First-principles data

Crystal	Symmetry	Method	net spin moment [Bohr magnetons per atom]
orthorhombic Pd₁₃Ni₃	Amm2, no. 38	r2SCAN meta-GGA	0.5